r²SCAN run on Pd14InSb (space group P4/mmm, tetragonal) finished: theoretical energy gap = 0.0 eV
r²SCAN run on Ba2CuTeO6 (space group P-1, triclinic) finished: one-dimensional rms displacement of Ba atoms at 298 K = 0.090 Å, one-dimensional rms displacement of Cu atoms at 298 K = 0.078 Å, one-dimensional rms displacement of Te atoms at 298 K = 0.062 Å, one-dimensional rms displacement of O atoms at 298 K = 0.102 Å
r²SCAN+rVV10 run on PdRhTe4 (space group P2/m, monoclinic) finished: single-crystal elastic constant C46 = -4.9 GPa
r²SCAN run on Sc5AgZn4 (space group P4/mmm, tetragonal) finished: bulk elastic modulus = 84 GPa